Compound; Symmetry; System; Method; Result
(310)-oriented β-Li3TiF6 surface; -; top layer Li, then Li2F3, 3 F, Li and LiF2; r²SCAN+U; "filled surface states above valence top 0.33 eV; tensile surface stress averaged over directions -0.2 N/m"
Co1 Na2 O6 Pd2; No. 12; -; r²SCAN+U; calculated least direct gap 1.27 eV
Ni2 O6 Sr1 Te1; No. 146; -; r²SCAN+U; "energy above hull 81 meV/atom; density 6.05 g/cm³; formation energy with spin-orbit coupling -1.663 eV/atom"
ZnNiTcO4; P1; -; r²SCAN+U; "electron density of states mass 7.3 m_e; effective density of conduction states at 300 K 4.9e+20 per cm³; distance to the next conduction band of its spin 0.09 eV; hole mass 8.2 m_e; hole density of states mass 9.5 m_e; effective density of valence states at 300 K 7.4e+20 per cm³"
(110)-oriented Be1 Mg1 Te2 surface; No. 122; top layer Te, then MgBe, from the bulk band edges; r²SCAN+rVV10; surface electron affinity 3.23 eV
Ge3 Hf1 O8; No. 65; -; HSE06 hybrid DFT; calculated band gap 3.86 eV
Na1 Nb1 Te2; No. 194; -; r²SCAN+rVV10; "quadrupole coupling size (Nb) 37.7 MHz; highest NQR line (Nb) 6.28 MHz; field gradient Vzz (Te) -4.86 ×10²¹ V/m²; field gradient's asymmetry (Te) 0.00"
Y6In5Sn; Immm; -; r2SCAN meta-GGA; "absorption of a small sphere in water (400 to 700 nm) 15 μm²/μm³; absorption of a small sphere in water (700 to 1350 nm) 4.2 μm²/μm³"